First-principles data

monoclinic Al2SnO5 (space group C2/c) by r2SCAN meta-GGA → cell volume (Z = 4) 319.4 Å³, volume per atom 9.980 Å³
orthorhombic Ta6WMo5 (space group Immm) by r2SCAN meta-GGA → cell volume (Z = 2) 399.9 Å³
monoclinic K2Pa2USe6 (space group C2/m) by r2SCAN+rVV10 → cell volume 709.3 Å³, number of formula units Z 2
Gd2Ru3Pt (space group R-3m) by r2SCAN meta-GGA (remark: doubtful) → cell volume (hexagonal axes) 326.4 Å³, number of atoms in the cell 18
trigonal YAl2B5N8 (space group P3m1) by rVV10 → cell volume (Z = 1) 183.4 Å³, volume per atom 11.46 Å³
rhombohedral AgInP2Se6 (space group R3) by rev-vdW-DF2 → cell volume (hexagonal axes, Z = 3) 733.2 Å³
zinc-blende ZnS by AM05 → cell volume (Z = 4) 155.2 Å³
tetragonal Sn2InTaO6 (space group P4/mmm) by DFT (PBE) → cell volume 140.4 Å³, number of formula units Z 1, volume per atom 14.04 Å³
tetragonal SrGa2Se4 (space group I422) by r2SCAN+rVV10 → cell volume (Z = 2) 369.9 Å³
ZrIr4AuAl2 (space group P4/mmm) by r2SCAN meta-GGA → cell volume (Z = 1) 119.0 Å³, volume per atom 14.88 Å³
cubic Ir7Cd (space group Fm-3m) by DFT (PBEsol) → cell volume (Z = 4) 463.4 Å³
rhombohedral KHoSe2 (space group R-3m) by r2SCAN+rVV10 → cell volume (hexagonal axes, Z = 3) 337.3 Å³, volume per atom 28.11 Å³
Ti6PbBi (space group Pm-3) by DFT (PBEsol) → cell volume (8 atoms) 143.3 Å³
Mg2Pb3 (space group R-3m) by HSE06 hybrid DFT → cell volume (hexagonal axes, 15 atoms) 413.0 Å³
tetragonal YLuAl4C4 (space group P4/m) by DFT (PBEsol) → cell volume 146.9 Å³, number of formula units Z 1
triclinic C4H20Cl4CoN2O4 (space group P-1) by r2SCAN+U+rVV10 → cell volume 336.3 Å³, number of atoms in the cell 35